Computed values

When MgNa₂SiTe₄ (space group I4̄, No. 82) is calculated with rMGGAC, the harmonic mean of the directional hole effective masses is 0.625 m_e.
We ran DFT-LDA on ordered Cd₀.₅Zn₀.₂₅Hg₀.₂₅Te (space group Pmm2, No. 25) (remark: doubtful: the gap is so narrow that the bands may be inverted) and found that its harmonic mean of the directional hole effective masses is 0.062 m_e.
When ordered Cd₀.₈Zn₀.₂S₀.₈Se₀.₂ (space group R3m, No. 160) is calculated with rev-vdW-DF2, the harmonic mean of the directional hole effective masses is 0.250 m_e.
When SOI₂ (space group P2₁/c, No. 14) (P = 1 GPa) is calculated with r2SCAN-L, the harmonic mean of the directional hole effective masses is 0.833 m_e.